DFT results

| formula | space group | case | functional | result |
|---|---|---|---|---|
| tetragonal C1 Ga1 Ru1 Y2 | P4/mmm, tetragonal | 99Ru Mössbauer effect | r²SCAN | Ru IS vs. Ru metal -0.12 mm/s; eQV_zz(Ru) -1.82 mm/s; EFG Vzz (Ru) -23.5 ×10²¹ V/m²; Ru quadrupolar asymmetry parameter ηQ 0.00 |
| monoclinic Ce2 Rb3 Se6 Y1 | C2/m, monoclinic | - | r2SCAN+rVV10 | mean Bader effective charge QB of Rb 0.79 e; mean Bader effective charge QB of Ce 1.82 e; mean Bader effective charge QB of Y 1.98 e; mean Bader effective charge QB of Se -1.33 e |
| tetragonal H7 Na3 Ru1 | P42/mnm, tetragonal | - | r²SCAN | enthalpy of formation -0.34 eV per atom |
| monoclinic Cl8 Co2 Rh1 | C2/m, monoclinic | - | r2SCAN+U+rVV10 | product of resistivity and electron mean free path along the least favourable axis 762 ×10⁻¹⁶ Ω m² |